Calculated properties

## CdAl4SbAs3Se (Pm)
r2SCAN meta-GGA results
unit cell volume (20 atoms): 502.8 Å³

## triclinic LiCu<sub>7</sub>Mo<sub>3</sub>O<sub>16</sub>(ClO<sub>4</sub>) (P1, No. 1)
HSE06 hybrid DFT results
unit cell volume (32 atoms): 433.0 Å³
volume per atom: 13.53 Å³

## hexagonal Nb<sub>5</sub>AlC<sub>2</sub> (P-6m2, No. 187)
vdW-DF2 results
cell volume: 126.3 Å³
number of formula units Z: 1

## Sr6S5Se (C2/m)
optB88-vdW results
cell volume (24 atoms): 678.3 Å³

## Sr4CoCuAg2N2 (I4/mmm)
BEEF-vdW results
volume of the unit cell: 450.3 Å³
number of atoms in the cell: 20

## orthorhombic Sb<sub>2</sub>O<sub>3</sub> (Cmc2<sub>1</sub>, No. 36)
r2SCAN+D4 results
cell volume V (Z = 4): 349.6 Å³

## tetragonal Ti<sub>10</sub>Nb<sub>2</sub>Mo<sub>4</sub>N<sub>15</sub> (I4/mmm, No. 139)
r2SCAN meta-GGA results
unit cell volume (62 atoms): 617.5 Å³
volume per atom: 9.960 Å³

## rhombohedral Ga<sub>2</sub>ZnGeO<sub>6</sub> (R3, No. 146)
SevenNet-0 (machine-learned potential) results
volume of the unit cell (hexagonal axes): 305.4 Å³
number of formula units Z: 3

## rhombohedral Si<sub>5</sub>C<sub>3</sub> (R3m, No. 160)
GGA-PBEsol results
unit cell volume (hexagonal axes, 24 atoms): 292.4 Å³

## orthorhombic Ca<sub>2</sub>Ir<sub>2</sub>Ge (Immm, No. 71)
r2SCAN meta-GGA results
unit-cell volume (10 atoms): 203.9 Å³

## orthorhombic MoPt<sub>2</sub>SiGe<sub>2</sub> (Pmc2<sub>1</sub>, No. 26)
PET-OMAD-S (machine-learned potential) results
unit cell volume (12 atoms): 183.8 Å³

## orthorhombic BaCaGa<sub>6</sub>SiGe (Amm2, No. 38)
PET-OMat-S (machine-learned potential) results
conventional cell volume: 440.7 Å³
number of formula units Z: 2

## trigonal Ni<sub>5</sub>Al<sub>6</sub> (P-3m1, No. 164)
r2SCAN meta-GGA results
volume of the unit cell (11 atoms): 138.2 Å³

## rhombohedral K<sub>2</sub>O<sub>6</sub>IBr (R3m, No. 160)
r2SCAN meta-GGA results
conventional cell volume (hexagonal axes): 520.4 Å³
number of formula units Z: 3

## delafossite LaCuO2 (R-3m)
r2SCAN meta-GGA results
unit cell volume (hexagonal axes, Z = 3): 217.0 Å³

## tetragonal Rb<sub>2</sub>MgMnF<sub>6</sub> (P4/mmm, No. 123)
r2SCAN+U results
unit cell volume: 143.0 Å³
number of formula units Z: 1
volume per atom: 14.30 Å³

## tetragonal SrBaRu<sub>2</sub>O<sub>6</sub> (I-42m, No. 121)
SevenNet-l3i5 (machine-learned potential) results
conventional cell volume (20 atoms): 261.0 Å³

## orthorhombic CoPt<sub>3</sub>Ni<sub>3</sub> (Imm2, No. 44)
r2SCAN meta-GGA results
unit cell volume (14 atoms): 180.1 Å³

## zinc-blende MgSe
PET-OMat-S (machine-learned potential) results
unit cell volume (8 atoms): 215.9 Å³
volume per atom: 26.99 Å³

## tetragonal Mg<sub>2</sub>Ti<sub>3</sub>Rh<sub>2</sub>AuIn<sub>3</sub> (I-4m2, No. 119)
r2SCAN meta-GGA results
cell volume: 391.6 Å³
number of formula units Z: 2
volume per atom: 17.80 Å³

## trigonal SrPb<sub>2</sub>Sb<sub>2</sub> (P-3m1, No. 164)
HSE06 hybrid DFT results
volume of the conventional unit cell (Z = 1): 184.1 Å³

## orthorhombic CsPt<sub>3</sub>In<sub>5</sub>Ga (Pmmn, No. 59)
r2SCAN+rVV10 results
unit-cell volume (Z = 2): 501.6 Å³

## monoclinic Sn<sub>2</sub>PtS<sub>4</sub>Se<sub>2</sub> (Cm, No. 8)
HSE06+D3 results
cell volume V (18 atoms): 413.4 Å³

## sphalerite ZnTe
GGA-PBEsol results
unit cell volume: 223.7 Å³
number of atoms in the cell: 8
volume per atom: 27.97 Å³